Simulation summary

## BaMoOF4 (Pbcm)
r2SCAN+U results
electron effective mass along [001]: 1.2 m0
a-axis electron effective mass: 40 m0

## Ho1 In1 (Pm$\bar{3}$m, No. 221)
r²SCAN results
real dielectric function ε$_{1}$(633 nm): -4.5
absorptive part ε$_{2}$ of the complex permittivity for 633 nm light: 27

## Sr2P2S6 (P21/c), S vacancy, site 4e at 0.36 0.5 0.26
r2SCAN with HSE06 band edges results
remark: further charges may be stable
(+/2+) double donor level above the valence band: 0.32 eV
(+/2+) double donor level below the conduction band: 3.95 eV
(0/+) donor level above the valence band: 0.80 eV
(0/+) donor level below the conduction band: 3.47 eV

## film of lead zirconate (001) on BaCu$_{2}$O$_{2}$(001)
r2SCAN+rVV10 results
W$_{sep}$: 2.41 J m-2
shortest interatomic distance across the interface: 1.96 angstrom
interfacial dipole energy: 1.27 eV

## Co1 Cu1 Ni1 (P4/nmm, No. 129), (100) surface plane, film thickness 3.7 Å
PET-OMat-S (machine-learned potential) results
surface formation energy: 2.2 J m-2

## Ruddlesden-Popper SrLa$_{2}$Al$_{2}$O$_{7}$ (I4/mmm, No. 139), temperature: 300
Boltzmann equation in r2SCAN results
directionally averaged lattice thermal conductivity κ$_{L}$ at 300 K from the r2SCAN phonon BTE: 8.42 W/mK
lattice thermal conductivity along the least conductive direction at 300 K (r2SCAN): 6.70 W/mK
lattice thermal conductivity anisotropy ratio κ$_{max}$/κ$_{min}$ at 300 K (BTE, r2SCAN): 1.38
average relative linewidth ⟨Γ/ω⟩ at 300 K from the r2SCAN phonon Boltzmann equation: 2.11 %
proportion of κ$_{L}$ due to wave-like phonon tunnelling at 300 K (Boltzmann equation, r2SCAN): 8.18 %

## stannite-type Cu$_{2}$CdSiTe$_{4}$
HSE06 with spin-orbit coupling results
ΔE$_{g}$ (smallest vertical gap minus band gap, HSE06 with SOC): 0.00 eV
spin–orbit lowering of the HSE06 gap E$_{g}$: 0.23 eV

## Co1 In1 Pd1 Sc1 (F$\bar{4}$3m, No. 216)
MACE-MPA-0 (machine-learned potential) results
min. optical phonon freq. at Γ (imag. as negative): 131.3 cm^-1

## Ca1 Co1 Na2 O4 (I$\bar{4}$, No. 82)
r2SCAN+U results
NN Co–O separation: 1.78 angstrom
NN Na–O separation: 2.26 angstrom
NN Ca–O separation: 2.31 angstrom

## ZnGeAs2 (R3m), (0001) surface, ending in Zn over As and, on the other side, ending in As over Ge
r²SCAN results
average surface energy: 0.40 J m-2
average isotropic surface stress (positive = tensile): 0.1 N/m

## Al2 Cu2 Hf1 Pd2 Ti1 (P$\bar{4}$m2, No. 115)
r²SCAN results
D(E$_{F}$) with spin-orbit interaction: 0.43 per eV per atom

## LiZr2N3 (Cmcm)
derived from AMSET without the carriers' screening of phonons (r2SCAN's bands fitted to HSE06's, with spin-orbit coupling), and from the phonons' Boltzmann equation (r2SCAN) results
dimensionless figure of merit at 600 K, optimized over hole concentration, with the phonon thermal conductivity scaled from 300 K: 0.096

## Bi5 Fe2 O12 (C2/m, No. 12)
r²SCAN results
D(E$_{F}$) with spin-orbit interaction: 0.20 per eV per atom

## YHf3N3 (R-3m)
r²SCAN results
enthalpy of formation: -1.7 eV/atom

## K3FeCl5 (I422)
r2SCAN+U+rVV10 results
electron DOS effective mass: 25 m0
CB effective density of states at 300 K: 3.1e+21 cm^-3
energy difference from the first conduction band to the next with the same spin: 0.27 eV
effective hole mass for density of states calculations: 20 m0
valence-band effective DOS at 300 K: 2.3e+21 cm^-3
separation of the two highest valence bands in the VBM spin channel: 0.67 eV

## Co1 Ta1 Te4 (Pmn2$_{1}$, No. 31)
r2SCAN+rVV10 results
44 component of the elastic stiffness tensor in Voigt notation: 8.7 GPa
55 component of the elastic stiffness tensor in Voigt notation: 15.6 GPa
66 component of the elastic stiffness tensor in Voigt notation: 40.4 GPa

## B1 Ca3 N3 (P6$_{3}$/m, No. 176)
r²SCAN results
mean phonon frequency ⟨ω⟩ for Ca atoms: 228 cm^-1
mean phonon frequency ⟨ω⟩ for B atoms: 698 cm^-1
mean phonon frequency ⟨ω⟩ for N atoms: 486 cm^-1

## Al5 Cu1 Rh6 (C2/m, No. 12), neutral Cu$_{Rh}$ (next to 6 Al and 2 Cu), 36-atom supercell
r²SCAN results
electronic density of states near the Fermi level (within about 0.4 eV): 0.216 states/eV per atom

## Pd$_{2}$B(010)/BST50(100) [perovskite (110)] Schottky contact
r2SCAN+rVV10 with HSE06 band edges results
remark: this method failed a lab check: a barrier's change between two metals on one substrate
n-SBH: 0.24 eV
p-SBH: 3.06 eV

## Cl2 O5 Ra3 Tl2 (I4/mmm, No. 139)
r²SCAN results
G: 26.3 GPa
Young's modulus E: 69.5 GPa
Poisson's ratio: 0.32
density ρ: 8.11 g/cc
bulk modulus (K): 62.2 GPa
universal elastic anisotropy index: 0.84

## Ca1 Ni3 (R$\bar{3}$m, No. 166)
r2SCAN+rVV10 results
remark: the magnetic order is undecided
net spin moment: 0.3 μB/atom

## Co1 Mg2 Si2 (C2/m, No. 12)
r²SCAN results
principal component of the electric field gradient at the cobalt site: -5.17 ×10²¹ V/m²
EFG asymmetry parameter η at the Co site: 0.26
magnitude of C$_{Q}$(Co): 52.5 MHz
highest pure quadrupole resonance frequency of cobalt: 11.2 MHz

## film of ditantalum nitride (10$\bar{1}$0) on K$_{3}$OI(110)
r2SCAN+rVV10 results
shortest interatomic distance across the interface: 1.83 angstrom
interfacial dipole energy: 4.54 eV

## Mn1 Mo1 Pt14 (P4/mmm, No. 123)
r²SCAN results
4d-projected local density of states at the Fermi level per eV per molybdenum atom: 1.20
3d-projected local density of states at the Fermi level per eV per manganese atom: 0.29
5d-projected local density of states at the Fermi level per eV per platinum atom: 1.02

## F2 Ge2 Ho3 Li1 O8 (C2/c, No. 15)
r²SCAN results
remark: 4f levels left out
band gap pressure coefficient: 30.4 meV/GPa
theoretical band gap volume deformation potential: -3.31 eV
theoretical slope of the minimum direct gap vs. ln(V/V$_{0}$): -3.31 eV
bulk modulus (K): 109 GPa

## O6 Sn1 Sr2 Zr1 (P2$_{1}$/c, No. 14), (010) surface plane, film thickness 11.5 Å
HISS results
surface ionization potential (IP): 7.5 eV

## alpha-hafnium oxide phosphate (C2/m, No. 12)
r²SCAN results
11 component of the elastic stiffness tensor in Voigt notation: 141 GPa
12 component of the elastic stiffness tensor in Voigt notation: 77.9 GPa
13 component of the elastic stiffness tensor in Voigt notation: 25.3 GPa
22 component of the elastic stiffness tensor in Voigt notation: 416 GPa
23 component of the elastic stiffness tensor in Voigt notation: 57.3 GPa
33 component of the elastic stiffness tensor in Voigt notation: 151 GPa

## Ca6 O8 Ti1 (Fm$\bar{3}$m, No. 225)
r²SCAN results
lattice vibrational free energy at 50 K: 60 meV per atom
lattice vibrational free energy at 100 K: 59 meV per atom
lattice vibrational free energy at 200 K: 51 meV per atom
lattice vibrational free energy at 298 K: 36 meV per atom
lattice vibrational free energy at 600 K: -49 meV per atom
lattice vibrational free energy at 1000 K: -218 meV per atom

## Al4 Fe5 Si1 (P4/mmm, No. 123), -3% equibiaxial strain in (110)
r2SCAN+SOC results
net spin moment: 0.3 μB/atom

## Ag9 Al2 Ca1 (I4$_{1}$/amd, No. 141), (100) surface plane
r²SCAN results
surface formation energy: 1.0 J m-2

## Ba1 Na2 O6 S1 (Cmc2$_{1}$, No. 36)
r2SCAN+rVV10 results
net spin moment: 0.0 μB/atom

## C1 Hf1 Se1 Zr1 (P6$_{3}$mc, No. 186), using the HfZrCS cell parameters
r²SCAN results
phonon-limited in-plane resistivity ρ$_{ab}$ at 300 K: 11.35 μΩ cm
phonon-induced electrical resistivity in the c direction at 300 K: 20.53 μΩ cm
electron-phonon interaction constant lambda: 0.123
electronic mean free path at T = 300 K: 26.88 nm